First-principles data

compound, symmetry, system, method, remark, result
BiInO3, Pnma, conduction electrons, HSE06+SOC, -, highest power factor over relaxation time (300 K) 13 ×10¹⁰ W/(m K² s); highest power factor over relaxation time (600 K) 27 ×10¹⁰ W/(m K² s); highest power factor over relaxation time (900 K) 34 ×10¹⁰ W/(m K² s)
TbAuSn, P63mc, p-type carriers, r2SCAN+SOC, "The undoped crystal's own electrons and holes change the coefficient by 10 μV/K or more up to 10²⁰ per cm³ at 300 K, up to 10²⁰ at 600 K and up to 10²⁰ at 900 K, and the second set's often at heavier doping and lower temperature too. Those values, of which some even have their sign reversed, hang on the overlap, and on giving electrons and holes the same relaxation time. r2SCAN can close a real gap. In the DFT code and without spin-orbit coupling, HSE06 gives these bands no gap", highest power factor over relaxation time (300 K) 0.61 ×10¹⁰ W/(m K² s); highest power factor over relaxation time (600 K) 1.4 ×10¹⁰ W/(m K² s); highest power factor over relaxation time (900 K) 3.2 ×10¹⁰ W/(m K² s)
SrSiN2, P21/c, p-type carriers, HSE06+SOC, -, highest power factor over relaxation time (300 K) 11 ×10¹⁰ W/(m K² s); highest power factor over relaxation time (600 K) 29 ×10¹⁰ W/(m K² s); highest power factor over relaxation time (900 K) 43 ×10¹⁰ W/(m K² s)
fergusonite SmNbO4, -, p-type carriers, HSE06, -, highest power factor over relaxation time (300 K) 12 ×10¹⁰ W/(m K² s); highest power factor over relaxation time (600 K) 26 ×10¹⁰ W/(m K² s); highest power factor over relaxation time (900 K) 34 ×10¹⁰ W/(m K² s)
CaAg2PdF6, C2/m, conduction electrons, r2SCAN+SOC, "The undoped crystal's own electrons and holes change the coefficient by 10 μV/K or more up to 10¹⁸ per cm³ at 900 K, and the second set's often at heavier doping and lower temperature too. Those values hang on the gap, and on giving electrons and holes the same relaxation time. r2SCAN usually makes a gap too narrow. HSE06 gives these bands a gap of 3.35 eV; The electrons are so heavy that they may hop rather than move in bands, which the calculation assumes", highest power factor over relaxation time (300 K) 8.9 ×10¹⁰ W/(m K² s); highest power factor over relaxation time (600 K) 7.1 ×10¹⁰ W/(m K² s); highest power factor over relaxation time (900 K) 5.4 ×10¹⁰ W/(m K² s)
GaGeSb, P-3m1, electrons, r2SCAN+SOC, "The undoped crystal's own electrons and holes change the coefficient by 10 μV/K or more up to 10²⁰ per cm³ at 300 K, up to 10²⁰ at 600 K and up to 10²⁰ at 900 K, and the second set's often at heavier doping and lower temperature too. Those values, of which some even have their sign reversed, hang on the overlap, and on giving electrons and holes the same relaxation time. r2SCAN can close a real gap", highest power factor over relaxation time (300 K) 4.0 ×10¹⁰ W/(m K² s); highest power factor over relaxation time (600 K) 16 ×10¹⁰ W/(m K² s); highest power factor over relaxation time (900 K) 34 ×10¹⁰ W/(m K² s)
MgB9N, R-3m, p-type carriers, HSE06+SOC, -, highest power factor over relaxation time (300 K) 14 ×10¹⁰ W/(m K² s); highest power factor over relaxation time (600 K) 40 ×10¹⁰ W/(m K² s); highest power factor over relaxation time (900 K) 64 ×10¹⁰ W/(m K² s)
LaAlH6, R-3m, conduction electrons, HSE06+SOC, -, highest power factor over relaxation time (300 K) 15 ×10¹⁰ W/(m K² s); highest power factor over relaxation time (600 K) 56 ×10¹⁰ W/(m K² s); highest power factor over relaxation time (900 K) 110 ×10¹⁰ W/(m K² s)
BaGaTaO5, C2/c, conduction electrons, HSE06+SOC, -, highest power factor over relaxation time (300 K) 6.4 ×10¹⁰ W/(m K² s); highest power factor over relaxation time (600 K) 17 ×10¹⁰ W/(m K² s); highest power factor over relaxation time (900 K) 29 ×10¹⁰ W/(m K² s)
Ag2HgSiSe2S2, C2, p-type carriers, r2SCAN+SOC, "The undoped crystal's own electrons and holes change the coefficient by 10 μV/K or more up to 10¹⁸ per cm³ at 600 K and up to 10¹⁹ at 900 K, and the second set's often at heavier doping and lower temperature too. Those values, of which some even have their sign reversed, hang on the gap, and on giving electrons and holes the same relaxation time. r2SCAN usually makes a gap too narrow. HSE06 gives these bands a gap of 1.25 eV", highest power factor over relaxation time (300 K) 9.2 ×10¹⁰ W/(m K² s); highest power factor over relaxation time (600 K) 24 ×10¹⁰ W/(m K² s); highest power factor over relaxation time (900 K) 38 ×10¹⁰ W/(m K² s)
PbSnS3, Pnma, electrons, r2SCAN+SOC, "The undoped crystal's own electrons and holes change the coefficient by 10 μV/K or more up to 10¹⁸ per cm³ at 900 K, and the second set's often at heavier doping and lower temperature too. Those values hang on the gap, and on giving electrons and holes the same relaxation time. r2SCAN usually makes a gap too narrow. HSE06 gives these bands a gap of 1.56 eV", highest power factor over relaxation time (300 K) 19 ×10¹⁰ W/(m K² s); highest power factor over relaxation time (600 K) 42 ×10¹⁰ W/(m K² s); highest power factor over relaxation time (900 K) 55 ×10¹⁰ W/(m K² s)
Ca4BiAsO, I4mm, electrons, HSE06+SOC, -, "highest power factor over relaxation time (with a coefficient of at least 100 microvolt per K, 300 K) 2.8 ×10¹⁰ W/(m K² s); highest power factor over relaxation time (with a coefficient of at least 100 microvolt per K, 600 K) 9.0 ×10¹⁰ W/(m K² s); highest power factor over relaxation time (with a coefficient of at least 100 microvolt per K, 900 K) 25 ×10¹⁰ W/(m K² s)"
Al3BC, P63/mmc, conduction electrons, HSE06+SOC, -, highest power factor over relaxation time (300 K) 8.4 ×10¹⁰ W/(m K² s); highest power factor over relaxation time (600 K) 29 ×10¹⁰ W/(m K² s); highest power factor over relaxation time (900 K) 60 ×10¹⁰ W/(m K² s)
GeSb2Te4, R3m, holes, r2SCAN+SOC, "The undoped crystal's own electrons and holes change the coefficient by 10 μV/K or more up to 10¹⁹ per cm³ at 300 K, up to 10²⁰ at 600 K and up to 10²⁰ at 900 K, and the second set's often at heavier doping and lower temperature too. Those values hang on the overlap, and on giving electrons and holes the same relaxation time. r2SCAN can close a real gap. HSE06 gives these bands no gap", highest power factor over relaxation time (300 K) 7.1 ×10¹⁰ W/(m K² s); highest power factor over relaxation time (600 K) 18 ×10¹⁰ W/(m K² s); highest power factor over relaxation time (900 K) 27 ×10¹⁰ W/(m K² s)
Zn2GaO2N, Cmc21, conduction electrons, r2SCAN+SOC, -, highest power factor over relaxation time (300 K) 1.7 ×10¹⁰ W/(m K² s); highest power factor over relaxation time (600 K) 4.8 ×10¹⁰ W/(m K² s); highest power factor over relaxation time (900 K) 8.7 ×10¹⁰ W/(m K² s)
Zr3O3N2, Cmcm, p-type carriers, HSE06+SOC, -, highest power factor over relaxation time (300 K) 27 ×10¹⁰ W/(m K² s); highest power factor over relaxation time (600 K) 59 ×10¹⁰ W/(m K² s); highest power factor over relaxation time (900 K) 73 ×10¹⁰ W/(m K² s)
CaAuAs, P63/mmc, conduction electrons, r2SCAN+SOC, "The undoped crystal's own electrons and holes change the coefficient by 10 μV/K or more up to 10²⁰ per cm³ at 300 K, up to 10²⁰ at 600 K and up to 10²⁰ at 900 K, and the second set's often at heavier doping and lower temperature too. Those values, of which some even have their sign reversed, hang on the overlap, and on giving electrons and holes the same relaxation time. r2SCAN can close a real gap", highest power factor over relaxation time (300 K) 5.9 ×10¹⁰ W/(m K² s); highest power factor over relaxation time (600 K) 19 ×10¹⁰ W/(m K² s); highest power factor over relaxation time (900 K) 38 ×10¹⁰ W/(m K² s)
KBiS2, R-3m, electrons, HSE06+SOC, -, highest power factor over relaxation time (300 K) 4.0 ×10¹⁰ W/(m K² s); highest power factor over relaxation time (600 K) 11 ×10¹⁰ W/(m K² s); highest power factor over relaxation time (900 K) 17 ×10¹⁰ W/(m K² s)
schafarzikite-type ZnSb2O4, -, conduction electrons, r2SCAN+SOC, -, highest power factor over relaxation time (300 K) 12 ×10¹⁰ W/(m K² s); highest power factor over relaxation time (600 K) 23 ×10¹⁰ W/(m K² s); highest power factor over relaxation time (900 K) 32 ×10¹⁰ W/(m K² s)
rock-salt MgSe, Fm-3m, holes, HSE06+SOC, -, "highest power factor over relaxation time (with a coefficient of at least 100 microvolt per K, 300 K) 11 ×10¹⁰ W/(m K² s)"
zircon-type TbPO4, -, conduction electrons, r2SCAN+SOC, -, highest power factor over relaxation time (300 K) 20 ×10¹⁰ W/(m K² s); highest power factor over relaxation time (600 K) 44 ×10¹⁰ W/(m K² s); highest power factor over relaxation time (900 K) 60 ×10¹⁰ W/(m K² s)
LuSF, R-3m, p-type carriers, r2SCAN+SOC, -, "highest power factor over relaxation time (with a coefficient of at least 100 microvolt per K, 300 K) 7.3 ×10¹⁰ W/(m K² s)"
NaAl(CO3)(OH)2, Imma, p-type carriers, HSE06+SOC, "The holes are so heavy that they may hop rather than move in bands, which the calculation assumes", highest power factor over relaxation time (300 K) 10 ×10¹⁰ W/(m K² s); highest power factor over relaxation time (600 K) 12 ×10¹⁰ W/(m K² s); highest power factor over relaxation time (900 K) 10 ×10¹⁰ W/(m K² s)
SiTe2, I-42d, p-type carriers, HSE06+SOC, -, "highest power factor over relaxation time (with a coefficient of at least 100 microvolt per K, 300 K) 2.9 ×10¹⁰ W/(m K² s); highest power factor over relaxation time (with a coefficient of at least 100 microvolt per K, 600 K) 19 ×10¹⁰ W/(m K² s)"